{"compound": "Na2TlCu2Cl6", "space_group": "No. 2", "method": "r2SCAN+rVV10", "spontaneous magnetization [T]": 0.044, "Fermi-level spin polarization [%]": -100}
{"compound": "Sc2CuIn3", "space_group": "No. 25", "method": "r²SCAN", "spontaneous magnetization [T]": 0.010, "Fermi-level spin polarization [%]": -9}
{"compound": "NiRh4ZnAl2", "space_group": "No. 123", "method": "r²SCAN", "spontaneous magnetization [T]": 0.25, "Fermi-level spin polarization [%]": -31}
{"compound": "TiV15O24", "space_group": "No. 1", "method": "r2SCAN+U", "spontaneous magnetization [T]": 0.14}
{"compound": "Mn3Pt12In", "space_group": "No. 123", "method": "r²SCAN", "spontaneous magnetization [T]": 0.66, "Fermi-level spin polarization [%]": 20}
{"compound": "Ba2Sr5", "space_group": "C2/c", "method": "r²SCAN", "spontaneous magnetization [T]": 0.006}
{"compound": "Tl2HgNpCl8", "space_group": "No. 10", "method": "r2SCAN+rVV10", "spontaneous magnetization [T]": 0.090}
{"compound": "Zr4AuInC2", "space_group": "P-6m2", "method": "r²SCAN", "spontaneous magnetization [T]": 0.056, "Fermi-level spin polarization [%]": 16}
{"compound": "CrSe2", "space_group": "P-3m1", "method": "r2SCAN+rVV10", "spontaneous magnetization [T]": 0.44, "Fermi-level spin polarization [%]": 53}
{"compound": "KHfCl14", "space_group": "P1", "method": "r2SCAN+rVV10", "spontaneous magnetization [T]": 0.025}
{"compound": "TaFe2Rh", "space_group": "P4/mmm", "method": "r²SCAN", "spontaneous magnetization [T]": 0.82, "Fermi-level spin polarization [%]": -92}
{"compound": "FeIrTe4", "space_group": "No. 14", "method": "r²SCAN", "spontaneous magnetization [T]": 0.24, "Fermi-level spin polarization [%]": 34}
{"compound": "Ni6RhPt3", "space_group": "No. 11", "method": "r²SCAN", "spontaneous magnetization [T]": 0.69, "Fermi-level spin polarization [%]": -69}
{"compound": "Bi2MnCrO6", "space_group": "No. 1", "method": "r2SCAN+U", "spontaneous magnetization [T]": 0.66}
{"compound": "VCo8", "space_group": "No. 139", "method": "r²SCAN", "spontaneous magnetization [T]": 1.37, "Fermi-level spin polarization [%]": -63}
{"compound": "NiMn4O8", "space_group": "C2/m", "method": "r2SCAN+U", "spontaneous magnetization [T]": 0.33, "Fermi-level spin polarization [%]": 100}